Task: estimate the r2SCAN result for InAgSr (space group No. 44).
Answer: L* value 84, CIELAB a* (+ red, − green) 0.00, CIELAB yellow-blue coordinate b* 4 and CIELAB chroma 4

Q: What does Boltzmann equation in r²SCAN give for 2H-silicon carbide (space group No. 186)?
A: The off-diagonal share of the lattice thermal conductivity at 300 K from r2SCAN Boltzmann transport is 0.01 %, the highest-to-lowest directional ratio of lattice thermal conductivity κl at 300 K obtained by solving the BTE with r2SCAN force constants is 1.17, the lattice thermal conductivity along the least conductive direction at 300 K (BTE, r2SCAN) is 428.99 W/(m·K), the mean relative phonon linewidth at 300 K (r2SCAN) is 0.1 % and the average lattice thermal conductivity at 300 K (r2SCAN) is 477.4 W/(m·K).
As measured, SiC (6H, P63mc) has a thermal conductivity of 4.9 W/(cm K) (298 K).

Q: What does r2SCAN give for Mn2CeNa3Se6 (space group No. 12)?
A: The Drude plasma frequency is 1.10 eV, the Fermi-surface rms average of vF is 1.86 ×10⁵ m/s, the interconnect figure of merit ρλ is 79.5 ×10⁻¹⁶ Ω m², the lowest free-carrier plasma energy is 0.54 eV, the Drude plasma energy (maximum over directions) is 1.35 eV and the ρ0λ along the best axis is 54.5 ×10⁻¹⁶ Ω m².

Task: estimate the r²SCAN with HSE06 band edges result for a vacancy on the Ca sublattice (V(Ca)) in cuspidine (Ca4Si2O7F2) (site 4e at 0.33 0.14 0.92, in the growth that favours it most) (remark: further charges may be stable).
Answer: formation energy in the +2 charge state with the Fermi level at the valence band maximum 4.65 eV, formation energy in the -1 charge state with the Fermi level at the valence band maximum 4.54 eV and formation energy in the -2 charge state with the Fermi level at the valence band maximum 6.95 eV

Task: estimate the r2SCAN result for LaGaOS2 (space group Pca21).
Answer: elastic shear modulus 36.7 GPa, elastic modulus (E) 91.7 GPa, Poisson's coefficient ν 0.25, mass per unit volume 4.75 g/cm^3, bulk modulus under hydrostatic loading 60.3 GPa and universal anisotropy index (5G_V/GR + KV/KR − 6) 0.24

Task: estimate the r2SCAN result for Cu2SiS3 (space group No. 43).
Answer: c-axis electron effective mass 0.28 m0, electron effective mass along the a axis 0.29 m0 and electron m* (∥ b) 0.47 m0

Task: estimate the r²SCAN+rVV10 result for Bi2MgCa2 (space group No. 36).
Answer: ω_max 279 1/cm, highest zone-center longitudinal optical phonon frequency 263 1/cm, centroid of the phonon DOS 130 1/cm, Debye temperature θD from the average phonon frequency 249 K, largest phonon band gap 31 1/cm and zero-point energy correction 24.1 meV atom⁻¹

Q: What does r²SCAN+rVV10 give for CuHg2AlTe4 (space group Pmn21)?
A: The magnetic moment per atom is 0.0 Bohr magnetons per atom.